Computed values

Q: What does r2SCAN+rVV10 give for C7H9LiO9S (space group P-1)?
A: The principal EFG component Vzz at the Li site is 0.065 ×10²¹ V/m², the EFG asymmetry (Li) is 0.17, the Li quadrupolar coupling constant CQ (absolute value) is 0.063 MHz, the highest nuclear quadrupole resonance frequency of lithium is 0.032 MHz, the principal EFG component Vzz at the S site is -1.21 ×10²¹ V/m² and the EFG asymmetry (S) is 0.30.

Q: What does DFT (r2SCAN) give for Sc4Zr5 (space group I4/mmm)?
A: The worst-axis ρ0λ is 16.3 ×10⁻¹⁶ Ω m².

Task: estimate the N12 result for Y2Pt3PdGa2 (space group P3m1).
Answer: heat of formation -1.0 eV atom⁻¹

Task: estimate the DFT (r2SCAN) result for Ra2GdOsO6 (space group Fm-3m).
Answer: volume 15 A^3/atom

Task: estimate the DFT (r2SCAN) result for VPt12Sn3 (space group P4/mmm).
Answer: average net Bader charge per V atom 1.45 e, average net Bader charge per Pt atom -0.43 e and average net Bader charge per Sn atom 1.23 e

Task: estimate the DFT (r2SCAN) result for SrYMg2Ni8 (space group R3m).
Answer: total magnetic moment per atom 0.2 Bohr magnetons per atom

Q: What does DFT (r2SCAN) give for a-ZnO–HfO2–In2O3–SiO2 (42.9 mol% ZnO, 27.1 mol% HfO2, 13 mol% In2O3, 16.9 mol% SiO2) (remark: a learned potential made the glass)?
A: The dielectric constant κ (static) is 14.6.

Q: What does r2SCAN+U give for BaMnB2O5 (space group P21/c)?
A: The electron effective mass is 0.64 m₀.

Task: estimate the SevenNet-l3i5 (machine-learned potential) result for Sc4Pt3 (space group R-3m).
Answer: Voigt–Reuss–Hill shear modulus 20.13 GPa, polycrystalline Young's modulus (Hill) 55.87 GPa, elastic stiffness constant C11 131.8 GPa, elastic stiffness constant C12 89.12 GPa, elastic stiffness constant C13 62.74 GPa and elastic stiffness constant C33 87.49 GPa

Task: estimate the r2SCAN+rVV10 with HSE06 band edges result for a film of Nb (110) on LiF (001).
Answer: electron Schottky barrier 4.98 eV

Task: estimate the optB86b-vdW result for a Zr substitutional on Hf (6-fold site) in Hf10VSnSb4 (space group C2) (1 in 20).
Answer: N(E) within ~0.4 eV of EF 0.821 states/eV per atom

Task: estimate the DFT-PBEsol result for Pb2S3 (space group C2/c).
Answer: heat of formation -0.4 eV atom⁻¹